## ScRuSi2 in Pnma
r²SCAN results
absorption of a small sphere in water (400 to 700 nm): 11 μm²/μm³
absorption of a small sphere in water (700 to 1350 nm): 4.7 μm²/μm³